HfZr3N in #221 | r²SCAN | volume of the unit cell (Z = 1) 94.10 Å³
Li6Ag4Mg5Si5S20 in #7 | r2SCANh | unit-cell volume (Z = 2) 1673 Å³
rutile vanadium dioxide | PBE | unit-cell volume (6 atoms) 59.73 Å³
CsK2Cu2Cl7 in Cmce | r2SCAN+rVV10 | cell volume (Z = 4) 1225 Å³